{"formula": "Y4PtTe3", "sg": "Cmmm, #65", "xc": "r²SCAN+rVV10", "plasma energy ħω_p [eV]": 2.35, "RMS Fermi velocity [×10⁵ m/s]": 3.33, "electrical resistivity times electron MFP [×10⁻¹⁶ Ω m²]": 32.5, "minimum unscreened plasma frequency [eV]": 1.95, "maximum plasma energy ħω_p [eV]": 2.66, "resistivity × MFP along the best axis [×10⁻¹⁶ Ω m²]": 26.3}
{"formula": "MnBe2", "sg": "P6_3/mmc, #194", "xc": "DFT-r2SCAN", "logarithmic volume derivative of the magnetic moment": 1.29, "inverse volume compressibility [GPa]": 103}
{"formula": "ordered NaTa0.5Nb0.5N2", "sg": "P2/m, #10", "xc": "DFT-r2SCAN", "E above hull [meV atom⁻¹]": 7, "cohesive energy Ec [eV/atom]": 5.51, "theoretical density [g/cc]": 6.56, "ΔEf with SOC [eV/atom]": -1.049}
{"formula": "CaYO(BO3)", "sg": "Pnma, #62", "xc": "DD-r²SCANH with spin-orbit coupling", "computed band gap [eV]": 7.70}